PBEsol+DMFT run on Co8 Fe1 (I4/mmm), (100) slab, 7.4 Å slab finished: electronic specific heat coefficient = 168.03 mJ/(mol K²)
PBEsol+DMFT run on Ir1 La2 Pd1 (Fm-3m) finished: electronic specific heat coefficient = 6.372 mJ/(mol K²)
PBEsol+DMFT run on HfNb2CN2 (Immm) finished: electronic specific heat coefficient = 5.928 mJ/(mol K²)
PBEsol+DMFT run on Rh2 Zn1 (I4/mmm), (001) slab, 5.5 Å slab finished: electronic specific heat coefficient = 36.03 mJ/(mol K²)
PBEsol+DMFT run on Au5 Bi2 Co1 In2 (P3m1), at a pressure of 0.5 GPa finished: electronic specific heat coefficient = 13.54 mJ/(mol K²)
PBEsol+DMFT run on Cr2 S8 Sr3 (R-3m) finished: electronic specific heat coefficient = 43.86 mJ/(mol K²)
PBEsol+DMFT run on Ag1 Au1 Ti2 (Pmm2), periodic 1/1 multilayer finished: electronic specific heat coefficient = 30.540 mJ/(mol K²)
PBEsol+DMFT run on MgIrCoAl (F-43m), (110) surface, 16.8 Å film finished: electronic specific heat coefficient = 16.644 mJ/(mol K²)
PBEsol+DMFT run on Ni4 Si3 Sn1 Y2 (Amm2) finished: electronic specific heat coefficient = 16.38 mJ/(mol K²)
PBEsol+DMFT run on TiNbPd4 (Cmmm) finished: electronic specific heat coefficient = 6.498 mJ/(mol K²)
PBEsol+DMFT run on Ni3Al3Ga (R-3m) finished: electronic specific heat coefficient = 7.567 mJ/(mol K²)
PBEsol+DMFT run on Ni1 Sb1 Se4 (C2/m) finished: electronic specific heat coefficient = 10.938 mJ/(mol K²)
PBEsol+DMFT run on Sc1 Si1 Ti1, (001)-oriented film, film thickness ~7 Å, plane indexed on the ordered lattice, Y replacing the outermost Sc atoms finished: electronic specific heat coefficient = 7.002 mJ/(mol K²)
PBEsol+DMFT run on N2 Ti1 V1 (R-3m), -2.25% (0001) biaxial strain finished: electronic specific heat coefficient = 8.328 mJ/(mol K²)
PBEsol+DMFT run on Co1 Ir1 Zn2 (P4/mmm) finished: electronic specific heat coefficient = 24.636 mJ/(mol K²)
PBEsol+DMFT run on O4 Ti3 (Fmmm) finished: electronic specific heat coefficient = 6.426 mJ/(mol K²)
PBEsol+DMFT run on Nb1 Ru3 Si4 (R3), in the NbCo3Si4 lattice finished: electronic specific heat coefficient = 10.456 mJ/(mol K²)
PBEsol+DMFT run on Ru2Ni2Co (Immm) finished: electronic specific heat coefficient = 31.190 mJ/(mol K²)
PBEsol+DMFT run on Al3 Co2 Cu2 (C2/m) finished: electronic specific heat coefficient = 14.007 mJ/(mol K²)
PBEsol+DMFT run on MoBr4 (C2/m) finished: electronic specific heat coefficient = 24.335 mJ/(mol K²)
PBEsol+DMFT run on Co1 Cu2 Mo1 (P4/mmm), in the MoCoNi2 lattice finished: electronic specific heat coefficient = 21.240 mJ/(mol K²)
PBEsol+DMFT run on TiB (I41/amd) finished: electronic specific heat coefficient = 2.524 mJ/(mol K²) [experiment: TiB (Pnma): Sommerfeld coefficient = 2.96 mJ/(mol K²)]
PBEsol+DMFT run on Pt5 Rh1 (Cmmm) finished: electronic specific heat coefficient = 33.024 mJ/(mol K²)
PBEsol+DMFT run on Ir1 Mn1 Rh1 V1 (Pmmm), +1.5% (001) biaxial strain finished: electronic specific heat coefficient = 34.508 mJ/(mol K²)
PBEsol+DMFT run on C2 Mo1 Si1 (R3m) finished: electronic specific heat coefficient = 3.792 mJ/(mol K²)
PBEsol+DMFT run on N1 Sc2 Sn1 Ti1 (P4/mmm) finished: electronic specific heat coefficient = 16.035 mJ/(mol K²)
PBEsol+DMFT run on TiRePd5Cu (Immm) finished: electronic specific heat coefficient = 31.960 mJ/(mol K²)
PBEsol+DMFT run on Ag1 Co3 Nb1 Ni1 (R3m), at a pressure of 4 GPa finished: electronic specific heat coefficient = 43.416 mJ/(mol K²)
PBEsol+DMFT run on Au1 Pt1 V1 W1 (Pmmm) finished: electronic specific heat coefficient = 9.352 mJ/(mol K²)
PBEsol+DMFT run on Mg1 Ru4 Zr1 (F-43m) finished: electronic specific heat coefficient = 21.576 mJ/(mol K²)
PBEsol+DMFT run on C4 Hf3 Ti1 (Pm-3m) finished: electronic specific heat coefficient = 2.544 mJ/(mol K²)
PBEsol+DMFT run on Ge2 Nb3 Si1 W3 (P-62m) finished: electronic specific heat coefficient = 7.569 mJ/(mol K²)